* (01-12)-oriented rhombohedral AuLaO2 surface (R-3m): r2SCAN surface ionization energy 4.84 eV
* tetragonal Ag5Y4Sr (P4/mmm): r2SCAN elastic constant (C11) 89.0 GPa, elastic constant (C12) 46.7 GPa, elastic constant (C13) 45.6 GPa, elastic constant (C33) 93.5 GPa, elastic constant (C44) 26.8 GPa, elastic constant (C66) 31.4 GPa